Computed values

According to r2SCAN + spin-orbit coupling, positive charge carriers (holes) in CaO8S2Zn in C2/m has a thermopower at 900 K for a doping level of 1e+18 cm⁻³ of 844 uV/K, a thermopower at 900 K for a doping level of 1e+19 cm⁻³ of 646 uV/K, a thermopower at 900 K for a doping level of 1e+20 cm⁻³ of 448 uV/K and a thermopower at 900 K for a doping level of 1e+21 cm⁻³ of 257 uV/K.